First-principles data

According to HISS+SOC, rhombohedral Sr2RbO6At (space group #148) (remark: without LO-TO splitting) has a highest zone-center phonon frequency of 702 cm⁻¹. According to DFT (r2SCAN), cubic ordered Ga0.875Al0.125P (space group #216) (remark: without LO-TO splitting) has a highest zone-center phonon frequency of 436 cm⁻¹. At the DFT (r2SCAN) level, triclinic ordered BaGaTa0.5Nb0.5O5 (space group #2) ((001)-plane biaxial strain: +1.2%) (remark: without LO-TO splitting) shows a highest zone-center phonon frequency of 879 cm⁻¹. According to hybrid DFT (HSE06), tetragonal HgAg2GeS4 (space group #121) (-3% biaxial strain parallel to (001), zero out-of-plane strain) (remark: without LO-TO splitting) has a highest zone-center phonon frequency of 414 cm⁻¹. According to SevenNet-0 (machine-learned potential), rhombohedral ordered HgSe0.8Te0.2 (space group #160) (-2.4% [0001] uniaxial strain) (remark: without LO-TO splitting) has a highest zone-center phonon frequency of 160 cm⁻¹. At the DFT-PBEsol level, NiAs-type PdTe (remark: without LO-TO splitting) shows a highest zone-center phonon frequency of 186 cm⁻¹. At the hybrid DFT (HSE06) level, tetragonal ordered In0.8Al0.2P0.8As0.2 (space group #119) (remark: without LO-TO splitting) shows a highest zone-center phonon frequency of 413 cm⁻¹. At the r2SCAN+U level, Ba2NiTe3O12 (space group R-3m) (remark: has imaginary modes; without LO-TO splitting) shows a highest zone-center phonon frequency of 803 cm⁻¹.